Computed values

Sb3 Sc1 Te6 in #166 was studied in r²SCAN + SOC (remark: The undoped crystal's own electrons and holes change the coefficient by 10 μV/K or more up to 10¹⁸ per cm³ at 600 K and up to 10¹⁹ at 900 K, and the second set's often at heavier doping and lower temperature too. Those values, of which some even have their sign reversed, hang on the gap, and on giving electrons and holes the same relaxation time. r2SCAN usually makes a gap too narrow. HSE06 gives these bands a gap of 0.87 eV), where its intrinsic thermopower at 300 K equals 9 μV K⁻¹, its intrinsic thermopower at 600 K equals -35 μV K⁻¹ and its intrinsic thermopower at 900 K equals -53 μV K⁻¹. Cd2 O1 Se1 in #122 was studied in r²SCAN + SOC (remark: The undoped crystal's own electrons and holes change the coefficient by 10 μV/K or more up to 10¹⁸ per cm³ at 300 K, up to 10¹⁹ at 600 K and up to 10²⁰ at 900 K, and the second set's often at heavier doping and lower temperature too. Those values, of which some even have their sign reversed, hang on the gap, and on giving electrons and holes the same relaxation time. r2SCAN usually makes a gap too narrow. HSE06 gives these bands a gap of 0.81 eV), where its intrinsic thermopower at 300 K equals -362 μV K⁻¹, its intrinsic thermopower at 600 K equals -194 μV K⁻¹ and its intrinsic thermopower at 900 K equals -148 μV K⁻¹. Bi3InO7 (bismuth indium oxide) in #20 was studied in r²SCAN + SOC (remark: The undoped crystal's own electrons and holes change the coefficient by 10 μV/K or more up to 10¹⁹ per cm³ at 300 K, up to 10²⁰ at 600 K and up to 10²¹ at 900 K, and the second set's often at heavier doping and lower temperature too. Those values, of which some even have their sign reversed, hang on the gap, and on giving electrons and holes the same relaxation time. r2SCAN usually makes a gap too narrow. HSE06 gives these bands a gap of 0.39 eV), where its intrinsic c-axis thermopower at 300 K equals 66 μV K⁻¹, its intrinsic c-axis thermopower at 600 K equals 113 μV K⁻¹ and its intrinsic c-axis thermopower at 900 K equals 120 μV K⁻¹. Within HSE06 + SOC, LiAs (lithium arsenide) in #14 is found to have an undoped Seebeck coefficient along the second-best conducting direction at 600 K of 271 μV K⁻¹, an undoped Seebeck coefficient along the second-best conducting direction at 900 K of 255 μV K⁻¹, an intrinsic thermopower along the third most conductive direction at 600 K of -208 μV K⁻¹ and an intrinsic thermopower along the third most conductive direction at 900 K of -155 μV K⁻¹. Within r²SCAN + SOC, I1 Nb1 O2 in #62 (remark: The undoped crystal's own electrons and holes change the coefficient by 10 μV/K or more up to 10¹⁸ per cm³ at 900 K, and the second set's often at heavier doping and lower temperature too. Those values hang on the gap, and on giving electrons and holes the same relaxation time. r2SCAN usually makes a gap too narrow. HSE06 gives these bands a gap of 1.67 eV) is found to have a b-axis Seebeck coefficient αb (undoped, T = 600 K) of -445 μV K⁻¹ and a b-axis Seebeck coefficient αb (undoped, T = 900 K) of -280 μV K⁻¹. Within r²SCAN + SOC, intermetallic Ba2Pb in #62 (remark: The undoped crystal's own electrons and holes change the coefficient by 10 μV/K or more up to 10¹⁸ per cm³ at 300 K, up to 10¹⁹ at 600 K and up to 10²⁰ at 900 K, and the second set's often at heavier doping and lower temperature too. Those values, of which some even have their sign reversed, hang on the gap, and on giving electrons and holes the same relaxation time. r2SCAN usually makes a gap too narrow) is found to have a Sa (undoped, 300 K) of -124 μV K⁻¹, a Sa (undoped, 600 K) of -38 μV K⁻¹, a Sa (undoped, 900 K) of -71 μV K⁻¹, a b-axis Seebeck coefficient αb (undoped, T = 300 K) of -2 μV K⁻¹, a b-axis Seebeck coefficient αb (undoped, T = 600 K) of -43 μV K⁻¹ and a b-axis Seebeck coefficient αb (undoped, T = 900 K) of -71 μV K⁻¹. Within r²SCAN + SOC, S3 Sb4 Se3 in #11 (remark: The undoped crystal's own electrons and holes change the coefficient by 10 μV/K or more up to 10¹⁸ per cm³ at 900 K, and the second set's often at heavier doping and lower temperature too. Those values hang on the gap, and on giving electrons and holes the same relaxation time. r2SCAN usually makes a gap too narrow. HSE06 gives these bands a gap of 1.47 eV) is found to have a Seebeck coefficient along the most conductive principal axis at 600 K without doping of -792 μV K⁻¹, a Seebeck coefficient along the most conductive principal axis at 900 K without doping of -532 μV K⁻¹, an undoped Seebeck coefficient along the second-best conducting direction at 600 K of -68 μV K⁻¹, an undoped Seebeck coefficient along the second-best conducting direction at 900 K of -159 μV K⁻¹, an intrinsic thermopower along the third most conductive direction at 600 K of 93 μV K⁻¹ and an intrinsic thermopower along the third most conductive direction at 900 K of -28 μV K⁻¹. Ag2PdSnF8 (silver palladium tin fluoride) in #2 was studied in r²SCAN + SOC (remark: The undoped crystal's own electrons and holes change the coefficient by 10 μV/K or more up to 10¹⁸ per cm³ at 900 K, and the second set's often at heavier doping and lower temperature too. Those values hang on the gap, and on giving electrons and holes the same relaxation time. r2SCAN usually makes a gap too narrow. HSE06 gives these bands a gap of 2.94 eV; The holes are so heavy that they may hop rather than move in bands, which the calculation assumes), where its intrinsic thermopower at 600 K equals -4 μV K⁻¹ and its intrinsic thermopower at 900 K equals 48 μV K⁻¹. Sr4Bi2O (strontium bismuth oxide) in #107 was studied in HSE06 + SOC, where its Sa (undoped, 600 K) equals -54 μV K⁻¹, its Sa (undoped, 900 K) equals -40 μV K⁻¹, its intrinsic c-axis thermopower at 600 K equals -45 μV K⁻¹ and its intrinsic c-axis thermopower at 900 K equals 17 μV K⁻¹. Within r²SCAN + SOC, As1 Mg1 P1 Si1 in #9 is found to have a Seebeck coefficient along the most conductive principal axis at 900 K without doping of -316 μV K⁻¹, an undoped Seebeck coefficient along the second-best conducting direction at 900 K of -400 μV K⁻¹ and an intrinsic thermopower along the third most conductive direction at 900 K of -446 μV K⁻¹. Within HSE06 + SOC, gamma-InSe is found to have a Sa (undoped, 600 K) of -828 μV K⁻¹, a Sa (undoped, 900 K) of -559 μV K⁻¹ and an intrinsic c-axis thermopower at 900 K of -16 μV K⁻¹. Within r²SCAN + SOC, SrCaMgP2 (strontium calcium magnesium phosphide) in #36 is found to have a Sa (undoped, 900 K) of -700 μV K⁻¹, a b-axis Seebeck coefficient αb (undoped, T = 900 K) of -297 μV K⁻¹ and an intrinsic c-axis thermopower at 900 K of 330 μV K⁻¹. WN2 (tungsten nitride) in #227 was studied in HSE06 + SOC, where its intrinsic thermopower at 900 K equals -188 μV K⁻¹. Ag1 Bi2 Cl1 S3 in #11 was studied in HSE06 + SOC, where its Seebeck coefficient along the most conductive principal axis at 600 K without doping equals -377 μV K⁻¹, its Seebeck coefficient along the most conductive principal axis at 900 K without doping equals -199 μV K⁻¹, its undoped Seebeck coefficient along the second-best conducting direction at 600 K equals 307 μV K⁻¹, its undoped Seebeck coefficient along the second-best conducting direction at 900 K equals 342 μV K⁻¹, its intrinsic thermopower along the third most conductive direction at 600 K equals 357 μV K⁻¹ and its intrinsic thermopower along the third most conductive direction at 900 K equals 420 μV K⁻¹. Cu2MoO4 (copper molybdenum oxide) in #227 was studied in HSE06 + SOC, where its intrinsic thermopower at 900 K equals -523 μV K⁻¹. hexagonal Ge2Sb2Te5 was studied in r²SCAN + SOC (remark: The undoped crystal's own electrons and holes change the coefficient by 10 μV/K or more up to 10¹⁹ per cm³ at 300 K, up to 10²⁰ at 600 K and up to 10²⁰ at 900 K, and the second set's often at heavier doping and lower temperature too. Those values, of which some even have their sign reversed, hang on the gap, and on giving electrons and holes the same relaxation time. r2SCAN usually makes a gap too narrow. HSE06 gives these bands a gap of 0.09 eV), where its intrinsic thermopower at 300 K equals 62 μV K⁻¹, its intrinsic thermopower at 600 K equals 18 μV K⁻¹ and its intrinsic thermopower at 900 K equals -5 μV K⁻¹. Cu2 Se1 Sn1 Te3 Zn1 in #8 was studied in r²SCAN + SOC (remark: The undoped crystal's own electrons and holes change the coefficient by 10 μV/K or more up to 10²⁰ per cm³ at 300 K, up to 10²⁰ at 600 K and up to 10²⁰ at 900 K, and the second set's often at heavier doping and lower temperature too. Those values, of which some even have their sign reversed, hang on the overlap, and on giving electrons and holes the same relaxation time. r2SCAN can close a real gap. HSE06 gives these bands a gap of 0.27 eV), where its intrinsic thermopower along the third most conductive direction at 300 K equals 18 μV K⁻¹, its intrinsic thermopower along the third most conductive direction at 600 K equals 16 μV K⁻¹ and its intrinsic thermopower along the third most conductive direction at 900 K equals 26 μV K⁻¹. Within HSE06 + SOC, stannite-type Cu2CdGeTe4 is found to have a Sa (undoped, 300 K) of -254 μV K⁻¹, a Sa (undoped, 600 K) of -154 μV K⁻¹, a Sa (undoped, 900 K) of -105 μV K⁻¹, an intrinsic c-axis thermopower at 300 K of -144 μV K⁻¹, an intrinsic c-axis thermopower at 600 K of -75 μV K⁻¹ and an intrinsic c-axis thermopower at 900 K of -32 μV K⁻¹. Cu2 Ge1 Hg1 Se2 Te2 in #5 was studied in r²SCAN + SOC (remark: The undoped crystal's own electrons and holes change the coefficient by 10 μV/K or more up to 10¹⁹ per cm³ at 300 K, up to 10²⁰ at 600 K and up to 10²⁰ at 900 K, and the second set's often at heavier doping and lower temperature too. Those values, of which some even have their sign reversed, hang on the overlap, and on giving electrons and holes the same relaxation time. r2SCAN can close a real gap. HSE06 gives these bands a gap of 0.34 eV), where its Seebeck coefficient along the most conductive principal axis at 300 K without doping equals -23 μV K⁻¹, its Seebeck coefficient along the most conductive principal axis at 600 K without doping equals -55 μV K⁻¹, its Seebeck coefficient along the most conductive principal axis at 900 K without doping equals -67 μV K⁻¹, its undoped Seebeck coefficient along the second-best conducting direction at 300 K equals -75 μV K⁻¹, its undoped Seebeck coefficient along the second-best conducting direction at 600 K equals -75 μV K⁻¹ and its undoped Seebeck coefficient along the second-best conducting direction at 900 K equals -68 μV K⁻¹. Bi3InSn2Se8 (bismuth indium tin selenide) in #12 was studied in r²SCAN + SOC (remark: The undoped crystal's own electrons and holes change the coefficient by 10 μV/K or more up to 10²⁰ per cm³ at 300 K, up to 10²⁰ at 600 K and up to 10²¹ at 900 K, and the second set's often at heavier doping and lower temperature too. Those values, of which some even have their sign reversed, hang on the gap, and on giving electrons and holes the same relaxation time. r2SCAN usually makes a gap too narrow. HSE06 gives these bands a gap of 0.08 eV), where its intrinsic thermopower along the third most conductive direction at 300 K equals 242 μV K⁻¹, its intrinsic thermopower along the third most conductive direction at 600 K equals 226 μV K⁻¹ and its intrinsic thermopower along the third most conductive direction at 900 K equals 228 μV K⁻¹. Ag2In2SiSe6 in Cc was studied in HSE06 + SOC, where its Seebeck coefficient along the most conductive principal axis at 900 K without doping equals -675 μV K⁻¹, its undoped Seebeck coefficient along the second-best conducting direction at 900 K equals -686 μV K⁻¹ and its intrinsic thermopower along the third most conductive direction at 900 K equals -576 μV K⁻¹. SrCaAs2 (strontium calcium arsenide) in #189 was studied in HSE06 + SOC, where its intrinsic thermopower at 300 K equals -478 μV K⁻¹, its intrinsic thermopower at 600 K equals -318 μV K⁻¹ and its intrinsic thermopower at 900 K equals -251 μV K⁻¹. Ba3Sr3Sb2N2 in P63/mmc was studied in r²SCAN + SOC (remark: The undoped crystal's own electrons and holes change the coefficient by 10 μV/K or more up to 10¹⁸ per cm³ at 900 K, and the second set's often at heavier doping and lower temperature too. Those values hang on the gap, and on giving electrons and holes the same relaxation time. r2SCAN usually makes a gap too narrow. HSE06 gives these bands a gap of 1.25 eV), where its Sa (undoped, 900 K) equals -112 μV K⁻¹, its intrinsic c-axis thermopower at 600 K equals 225 μV K⁻¹ and its intrinsic c-axis thermopower at 900 K equals 141 μV K⁻¹. β-K2Hg3Ge2S8 was studied in r²SCAN + SOC, where its Seebeck coefficient along the most conductive principal axis at 900 K without doping equals -620 μV K⁻¹, its undoped Seebeck coefficient along the second-best conducting direction at 900 K equals -495 μV K⁻¹ and its intrinsic thermopower along the third most conductive direction at 900 K equals -182 μV K⁻¹. Within HSE06 + SOC, ThAs2 (thorium arsenide) in #62 is found to have a Sa (undoped, 300 K) of 11 μV K⁻¹, a Sa (undoped, 600 K) of 8 μV K⁻¹, a Sa (undoped, 900 K) of -3 μV K⁻¹, a b-axis Seebeck coefficient αb (undoped, T = 300 K) of 39 μV K⁻¹, a b-axis Seebeck coefficient αb (undoped, T = 600 K) of 66 μV K⁻¹ and a b-axis Seebeck coefficient αb (undoped, T = 900 K) of 68 μV K⁻¹. Within HSE06 + SOC, Bi2MgSe4 (bismuth magnesium selenide) in #166 is found to have an intrinsic thermopower at 300 K of -340 μV K⁻¹, an intrinsic thermopower at 600 K of -194 μV K⁻¹ and an intrinsic thermopower at 900 K of -136 μV K⁻¹. CrN2 (chromium nitride) in #187 was studied in r²SCAN + SOC (remark: The undoped crystal's own electrons and holes change the coefficient by 10 μV/K or more up to 10¹⁸ per cm³ at 600 K and up to 10¹⁹ at 900 K, and the second set's often at heavier doping and lower temperature too. Those values hang on the gap, and on giving electrons and holes the same relaxation time. r2SCAN usually makes a gap too narrow. HSE06 gives these bands a gap of 0.47 eV), where its Sa (undoped, 300 K) equals 112 μV K⁻¹, its Sa (undoped, 600 K) equals 63 μV K⁻¹, its Sa (undoped, 900 K) equals 64 μV K⁻¹, its intrinsic c-axis thermopower at 300 K equals 581 μV K⁻¹, its intrinsic c-axis thermopower at 600 K equals 358 μV K⁻¹ and its intrinsic c-axis thermopower at 900 K equals 258 μV K⁻¹. Within HSE06 + SOC, Ba3Sc2S6 (barium scandium sulfide) in #139 is found to have an intrinsic thermopower at 900 K of 193 μV K⁻¹. Within r²SCAN + SOC, anti-Ruddlesden-Popper Ca4P2O is found to have an intrinsic thermopower at 900 K of -412 μV K⁻¹. Within HSE06 + SOC, SrMg3Si2 in C2/m is found to have an intrinsic thermopower along the third most conductive direction at 300 K of 32 μV K⁻¹, an intrinsic thermopower along the third most conductive direction at 600 K of 53 μV K⁻¹ and an intrinsic thermopower along the third most conductive direction at 900 K of 71 μV K⁻¹. Within HSE06 + SOC, Sb2 Te3 in #164 is found to have a Sa (undoped, 300 K) of -85 μV K⁻¹, a Sa (undoped, 600 K) of -58 μV K⁻¹, a Sa (undoped, 900 K) of -43 μV K⁻¹, an intrinsic c-axis thermopower at 300 K of 356 μV K⁻¹, an intrinsic c-axis thermopower at 600 K of 297 μV K⁻¹ and an intrinsic c-axis thermopower at 900 K of 224 μV K⁻¹. Within HSE06 + SOC, MgP4 (magnesium phosphide) in #14 is found to have a Seebeck coefficient along the most conductive principal axis at 600 K without doping of -534 μV K⁻¹, a Seebeck coefficient along the most conductive principal axis at 900 K without doping of -385 μV K⁻¹, an undoped Seebeck coefficient along the second-best conducting direction at 600 K of 396 μV K⁻¹, an undoped Seebeck coefficient along the second-best conducting direction at 900 K of 332 μV K⁻¹ and an intrinsic thermopower along the third most conductive direction at 900 K of 67 μV K⁻¹.